Calculated properties

| formula | symmetry | method | result |
|---|---|---|---|
| monoclinic C14H12N2O2 | P2_1/c, No. 14 | r2SCAN+rVV10 | electron mass (normal to the bc plane) 2.5 m_e; electron mass (along c) 20 m_e; electron mass (along b) 25 m_e |
| trigonal WMo2Se4S2 | P3m1, No. 156 | r2SCAN+rVV10 | electron mass (in the ab plane) 0.29 m_e |
| Co6O5F7 | P1 | r2SCAN+U | electron mass (at 22° from [1−1−1]) 2.1 m_e; electron mass (at 27° from [1−10]) 3.1 m_e; electron mass (at 24° from [110]) 7.5 m_e |
| NdUH2Br4 | P-6m2 | r2SCAN+rVV10 | electron mass (in the ab plane) 8.3 m_e |
| trigonal KYVCl6 | P-31c, No. 163 | r2SCAN+U+rVV10 | electron mass (in the ab plane) 4.2 m_e; electron mass (along c) 21 m_e |
| orthorhombic Li2PtS2 | Immm, No. 71 | DFT-r2SCAN | electron mass (along a) 0.26 m_e; electron mass (along c) 0.50 m_e; electron mass (along b) 4.2 m_e |
| triclinic CH4BaN6O4 | P-1, No. 2 | r2SCAN+rVV10 | electron mass (at 14° from [011]) 5.5 m_e; electron mass (at 14° from [110]) 17 m_e; electron mass (at 15° from [101]) 44 m_e |
| monoclinic Cs6Br2ClF3 | C2/m, No. 12 | r2SCAN+rVV10 | electron mass (at 18° from [10−1]) 0.44 m_e; electron mass (across that direction) 0.40 m_e |